Calculated properties

| Compound | Symmetry | System | Theory | Result |
|---|---|---|---|---|
| EuZnSbF | P4/nmm | at a temperature of 300 K | r2SCAN meta-GGA | frequency ω at which the normalized cumulative κL of 100 nm grains reaches 50% 50 1/cm; frequency ω at which the normalized cumulative κL of 100 nm grains reaches 90% 100 1/cm |
| Zn3Ga2Al3 | Cmcm | - | r2SCAN meta-GGA | zz component of the Ga electric-field-gradient tensor in its principal axis system 3.00 ×10²¹ V/m²; (Vxx − Vyy)/Vzz at the Ga site 0.07; Ga quadrupolar coupling magnitude 12.4 MHz; highest pure quadrupole resonance frequency of gallium 6.21 MHz |
| Ca3MoO6 | P21/c | at a temperature of 300 K | r2SCAN meta-GGA | intragrain lattice thermal conductivity along a for a grain size of 100 nm 1.9 W m-1 K-1; lattice thermal conductivity κL of an individual 100 nm crystallite along the b axis 2.0 W m-1 K-1; κL ∥ c (within one 100 nm grain) 2.0 W m-1 K-1 |
| CaNi2Ge2 | I4/mmm | - | r2SCAN meta-GGA | superconducting energy gap 0.057 meV; London magnetic penetration depth 44 nm; coherence length in the superconducting state 1400 nm; phonon-enhanced Sommerfeld coefficient 9.8 mJ/(K² mol of formula units); DOS at EF summed over both spin channels 0.58 per eV per atom; unscreened plasma energy ħω_pl 5.3 eV |
| Ca2Pt4CuAs3 | P-4m2 | - | r2SCAN meta-GGA | zz component of the Ca electric-field-gradient tensor in its principal axis system 0.28 ×10²¹ V/m²; (Vxx − Vyy)/Vzz at the Ca site 0.18; Ca quadrupolar coupling magnitude 0.275 MHz; highest pure quadrupole resonance frequency of calcium 0.059 MHz; zz component of the Cu electric-field-gradient tensor in its principal axis system 1.28 ×10²¹ V/m²; (Vxx − Vyy)/Vzz at the Cu site 0.00 |
| SrCaSe2 | R-3m | - | TASK | theoretical TASK lowest direct band gap minus fundamental band gap 0.76 eV |
| NiBi2 | C2/m | - | r2SCAN+rVV10 | DOS at EF with SOC 0.46 per eV per atom |
| TlScS2(0001) surface | R-3m | - | r2SCAN+rVV10 | valence band maximum below the vacuum level 4.28 eV |
| Fe2InSnO6 | P1 | at a temperature of 600 K | r2SCAN+U | κL 4.1 W m-1 K-1; lattice thermal conductivity κ_pure of isotopically pure material 4.1 W m-1 K-1; lattice thermal conductivity at a grain size of 100 nm 3.1 W m-1 K-1; thermal diffusivity α (lattice only) 1.2 mm²/s; CV per unit volume 3.37 MJ/(m³ K); heat-capacity-weighted anharmonic phonon linewidth as a percentage of frequency 4.6 |
| Ti4ZnGe7 | I-4m2 | - | r2SCAN meta-GGA | theoretical E_gap 0.00 eV |
| MgMnTeO6 | P312 | - | r2SCAN+U | ΔHf -1.88 eV per atom |
| Na2CrO4·4H2O(010) surface | P21/c | top layer OH, then H | r2SCAN meta-GGA | O surface-atom displacement along the outward normal, referenced to the slab center -0.06 Å; H surface-atom displacement along the outward normal, referenced to the slab center -0.67 Å |